Computed values

1. Rh2PtIn [I4/mmm]: DFT (r2SCAN) N(E) within ~0.2 eV of EF 1.269 states/eV per atom, average electron speed at the Fermi level 2.189 10⁵ m/s, ħω_p (directional average) 3.915 eV, Drude plasma frequency for light polarized in the basal plane 4.064 eV, direction-averaged ρλ 9.351 10⁻¹⁶ Ω m², basal-plane ρλ 8.332 10⁻¹⁶ Ω m²
2. Hf3Zn2In [P4/mmm]: DFT (r2SCAN) N(E) within ~0.2 eV of EF 0.769 states/eV per atom, ħω_p (directional average) 4.159 eV, Drude plasma frequency for light polarized in the basal plane 4.530 eV, c-axis unscreened plasma energy 3.294 eV, direction-averaged ρλ 12.86 10⁻¹⁶ Ω m², basal-plane ρλ 10.66 10⁻¹⁶ Ω m²
3. MnPdP [P-62m]: DFT (r2SCAN) (remark: not the ground state) N(E) within ~0.2 eV of EF 0.321 states/eV per atom, spin polarisation near the Fermi level 44.75 %, arithmetic mean of the Voigt and Reuss shear moduli 38.60 GPa, aggregate Young's modulus Y (VRH) 104.7 GPa, elastic constant C11 193.2 GPa, elastic constant C12 106.2 GPa
4. Fe3Pt2Pd5 [P4/mmm]: DFT (r2SCAN) (remark: doubtful) N(E) within ~0.2 eV of EF 0.701 states/eV per atom
5. Mg3Sc3Zn2Al [P-62m], on the lattice of Mg3Y3Zn2Al: DFT (PBEsol) N(E) within ~0.2 eV of EF 0.652 states/eV per atom
6. Fe3CoPdIr [P3m1]: WC N(E) within ~0.2 eV of EF 1.120 states/eV per atom, spin polarisation near the Fermi level 0.67 %, maximum local spin moment 2.643 μB
7. beta′-TiCu4, +1.5% biaxial strain in the (001) plane: mBEEF N(E) within ~0.2 eV of EF 0.463 states/eV per atom
8. Pt2Al3 [P-3m1], +1.2% uniaxial strain along [0001]: hybrid DFT (HSE06) N(E) within ~0.2 eV of EF 0.149 states/eV per atom, ΔE vs. the undeformed cell 1.872 meV/atom, stress along the uniaxial loading direction (positive for tension) 3.081 GPa